Computed values

[r2SCAN] Ti11Se4 [C2/m]: stiffness matrix element C44 = 92.6 GPa, stiffness matrix element C55 = 71.0 GPa, stiffness matrix element C66 = 74.7 GPa, stiffness matrix element C15 = 0.0 GPa, stiffness matrix element C25 = 3.2 GPa, stiffness matrix element C35 = -2.9 GPa
[r2SCAN] cubic Sc2AuZn [Fm-3m]: shortest Sc–Au distance = 2.91 Å, shortest Sc–Zn distance = 2.91 Å
[r2SCAN with HSE06 band edges] AgPbAsS3 [P21/c], N on S's site, site 4e at 0.38 0.72 0.64: number of unpaired electrons in the +1 charge state = 0.00, number of unpaired electrons in the 0 charge state = 1, number of unpaired electrons in the -1 charge state = 0.00
[r2SCAN with HSE06 band edges] triclinic Zr2ON2 [P1], vacant O site, Wyckoff position 1a (0.52, 0.06, 0.84) (remark: further charges may be stable): PL FWHM (300 K, hole capture, initial charge +1) = 0.49 eV
[r2SCAN] YxIn1−xTaO4 (x = 0.9) [P2/c], statistically disordered mixed crystal: formation energy from the elements = -3.46 eV per atom
[r2SCAN] orthorhombic Ba3Pd4As4 [Pmmm]: Bader volume averaged over Ba sites = 25.3 Å3, Bader volume averaged over Pd sites = 22.3 Å3, Bader volume averaged over As sites = 23.6 Å3
[r2SCAN+rVV10 with HSE06 band edges] rhombohedral BiSb3Te6 [R-3m], Te self-interstitial, in the growth limit that most favours this defect: energy of defect formation with the Fermi level at the gap centre = 1.97 eV
[r2SCAN] cubic Pd3Ga7 [Im-3m]: DOS at the Fermi level = 0.20 per eV per atom
[HSE06] orthorhombic K2PdO2 [Immm]: calculated direct band gap = 3.491 eV
[r2SCAN+rVV10] ZrSiO4 (100) deposited on SrGa2Te4 (010): work of separation W_sep = 0.62 J m⁻², smallest cross-interface atomic separation = 2.42 Å, interface dipole = 0.80 eV
[PBEsol+DMFT] trigonal NaLiV2S4 [P-3m1]: maximum long-time d-shell magnetic moment in the paramagnetic phase = 0.015 μ_B, largest instantaneous d-shell moment m_inst = 1.824 μ_B
[r2SCAN] orthorhombic HoIrGe2 [Immm], for T = 600 K: third- to second-order force ratio F3/F2 in percent at classical thermal displacements = 25, % of heat-carrying phonon scattering from 4ph processes = 15, tunnelling contribution as a percentage of thermal conductivity = 7
[r2SCAN] rhombohedral Rh2(SO4)3 (rhodium sulfate) [R-3]: frequency of the highest phonon mode = 1248 cm^-1, highest LO phonon frequency at Γ = 1248 cm^-1, average phonon wavenumber = 523 cm^-1, Debye characteristic temperature from the first moment of the phonon spectrum = 1003 K, largest phonon band gap = 318 cm^-1, zero-point energy correction = 97.2 meV atom⁻¹
[MACE-MPA-0 (machine-learned potential)] tetragonal TaRu2Pt [I-4m2]: bulk modulus = 280 GPa
[PBEsol] orthorhombic La4Pd4CuAg [Pmma], superlattice, 2/2 stacking: average volume per atom = 23.0 Å³ per atom
[r2SCAN] VRh4Zn3 [R-3m]: bulk modulus = 212 GPa
[r2SCAN+SOC] orthorhombic C17H18OS2 [Iba2]: SOC-corrected r2SCAN band gap = 3.30 eV
[r2SCAN+rVV10] PdSnTe4 [P2/m]: DOS at the Fermi level = 0.42 per eV per atom
[r2SCAN] rhombohedral LaAgO2 [R-3m]: phonon thermal conductivity κph in the direction where it is highest, from the Boltzmann equation with r2SCAN at 300 K = 9.24 W m⁻¹ K⁻¹
[r2SCAN] tetragonal V3CrPd12 [P4/mmm]: calculated energy gap = 0.00 eV
[r2SCAN] trigonal Zr2N2Te [P-3m1]: calculated energy gap = 0.00 eV
[r2SCAN] tetragonal BaCa2LaIr [P4/mmm]: bulk resistivity times mean free path along the axis where the product is largest = 25.3 ×10⁻¹⁶ Ω m²
[r2SCAN] tetragonal MgSnP2 [I-42d], neutral vacant Sn site, Sn-rich growth conditions (remark: ends as P on Sn's site beside a vacancy of P): change in total magnetic moment = 0.0 μ_B
[r2SCAN] orthorhombic MoMnB3 [Cmcm]: largest atomic magnetic moment = 2.99 μ_B, Js = 0.00 T, abs(P(EF)) = 0.00 %, magnetic energy difference ΔE = E_other − EFM (lowest-energy other order) = -83.6 meV per magnetic atom